Bi12O16(AsO4) (#197) by r²SCAN, intrinsic part, bands filled at 300 K => r2SCAN spin Hall conductivity with spin polarization parallel to the spin current 6 ħ/e S/cm, spin Hall conductivity σ_SH from the r2SCAN meta-GGA 69 ħ/e S/cm